At the LDA level, Nb3Ru (space group P4/mmm) shows a unit cell volume of 64.13 Å³ and a number of atoms in the cell of 4.
At the r²SCAN level, LaAuS2 (space group R-3m) shows a unit cell volume (hexagonal axes, Z = 3) of 373.1 Å³.
At the HSE06+D3 level, monoclinic ordered AlSeCl0.5Br0.5 (space group Cm, No. 8) shows a unit cell volume (12 atoms) of 356.3 Å³.
According to LDA, In2ScAl5N8 (space group Cm) has a unit cell volume (32 atoms) of 376.7 Å³.
According to PET-MAD-S 1.6 (machine-learned potential), tetragonal indium antimonide (InSb) (space group I4_1/amd, No. 141) has a unit cell volume of 216.7 Å³ and a number of atoms in the cell of 8.
At the GGA-PBEsol level, cubic copper monosulfide (CuS) (space group F-43m, No. 216) shows a unit cell volume (8 atoms) of 134.6 Å³ and a volume per atom of 16.83 Å³.
At the HSE06 level, rhombohedral ordered In0.8Ga0.2P0.4Sb0.6 (space group R3m, No. 160) shows a unit cell volume (hexagonal axes) of 897.4 Å³, a number of atoms in the cell of 30 and a volume per atom of 29.91 Å³.
According to r²SCAN+D3(BJ), trigonal zinc silicon nitride (ZnSiN2) (space group P3m1, No. 156) has a unit cell volume (Z = 1) of 41.32 Å³ and a volume per atom of 10.33 Å³.
At the r²SCAN+rVV10+SOC level, tetragonal CdSnZn2Te4 (space group I-4, No. 82) shows a unit cell volume (Z = 2) of 535.2 Å³.
According to MACE-MPA-0 (machine-learned potential), Ni6Ge2Si (space group P-62m) has a unit cell volume of 104.6 Å³ and a number of atoms in the cell of 9.
According to r²SCAN+D3(BJ), monoclinic Nb4SeS11 (space group Pm, No. 6) has a unit cell volume of 301.5 Å³, a number of formula units Z of 1 and a volume per atom of 18.84 Å³.
According to GAM, TiMnCoGe (space group F-43m) has a unit cell volume of 192.7 Å³ and a number of atoms in the cell of 16.
At the PET-OMat-S (machine-learned potential) level, monoclinic NaAgBe2Sb2 (space group C2/m, No. 12) shows a unit cell volume of 255.6 Å³, a number of formula units Z of 2 and a volume per atom of 21.30 Å³.
At the HSE06 level, triclinic NdMoO4Br (space group P-1, No. 2) shows a unit cell volume of 537.0 Å³ and a number of formula units Z of 4.
At the r²SCAN level, rhombohedral AuAl31O48 (space group R3, No. 146) shows a unit cell volume (hexagonal axes) of 2074 Å³ and a number of formula units Z of 3.
According to GGA-PBEsol, orthorhombic TaCo6Ti5 (space group Cmmm, No. 65) has a unit cell volume (24 atoms) of 310.6 Å³ and a volume per atom of 12.94 Å³.